First-principles data

Crystal, Symmetry, Method, Result
Ga2Ta3, P4/mbm, r2SCAN+rVV10, unit cell volume 162.8 Å³; number of atoms in the cell 10
CoCuMoRh, I-4m2, r2SCAN meta-GGA, unit cell volume (8 atoms) 101.3 Å³